cubic gold indium antimonide (AuInSb) (F-43m), Bi(Sb), 1 out of 8 by DFT (r2SCAN) → lattice parameter a 6.733 angstrom, mean dopant–neighbour distance over the 4 closest atoms 2.980 angstrom, ΔV/V (per-atom volumes) 0.640 %
CrB (Cmcm) by DFT (r2SCAN) → reflectance at a wavelength of 450 nm 46 %, reflectance at a wavelength of 550 nm 50 %, reflectance at a wavelength of 633 nm 57 %, reflectance at a wavelength of 650 nm 58 %
1L-MoSSe/1L-PtSeTe by r²SCAN+rVV10 with HSE06 band edges (remark: this method failed a lab check: barrier for holes) → valence band offset (PtSeTe relative to MoSSe) 0.711 eV
triclinic BiW2Se3SBr2Cl (P1) by DFT (r2SCAN) → volumetric mass density 6.51 g/cc, formation energy with respect to competing phases 30 meV per atom, atomization energy per atom 4.03 eV atom⁻¹
Ta2Al3 intermetallic, film with its surfaces parallel to the (100) planes, roughly 9 Å in thickness, outermost Al sites occupied by Ru by DFT (r2SCAN) → N(E) within ~0.2 eV of E_F 0.607 states/eV per atom
tetragonal SrAuBi intermetallic (I41md) by hybrid DFT (HSE06) → computed electronic band gap 0.00 eV
E-phase TiNiSi, applied [010]–[001] shear of +1.2% by TASK → N(E) within ~0.4 eV of E_F 0.428 states/eV per atom
rhombohedral yttrium scandium oxide (Y3ScO6) (R-3) by DFT (r2SCAN) → net magnetization 0.00 μ_B/atom
orthorhombic Rb2AsP2 (Fmmm) by r²SCAN+rVV10 → ⟨q_Bader⟩(Rb) 0.78 e, ⟨q_Bader⟩(As) -0.41 e, ⟨q_Bader⟩(P) -0.57 e
monoclinic magnesium tantalum niobium nitride (Mg2TaNb3N6) (C2/m) by DFT (r2SCAN) → reflectance at a wavelength of 450 nm 53 %, reflectance at a wavelength of 550 nm 55 %, reflectance at a wavelength of 633 nm 57 %, reflectance at a wavelength of 650 nm 57 %
trigonal VTaCS2 (P3m1) by HSE06+D3(BJ) → bulk modulus B_0 100 GPa
SrAl2O4 (P6122) by r²SCAN with spin–orbit coupling → valence-band spin splitting Δ_v 0.00 meV, spin-orbit-induced spin splitting in the conduction band 0.00 meV